First-principles data

Formula, Space group, Method, Longitudinal sound speed of a polycrystal [km/s], Shear sound speed of a polycrystal [km/s], Debye temperature from the elastic constants [K]
MoO6PTl, Fddd, "r²SCAN, from the elastic constants", 3.78, 2.04, 271
La2LiMoO6, P2_1/c, "r²SCAN+U, from the elastic constants", 5.22, 2.87, 405
La3OSb, Pm-3m, "r²SCAN+rVV10, from the elastic constants", 4.10, 2.06, 234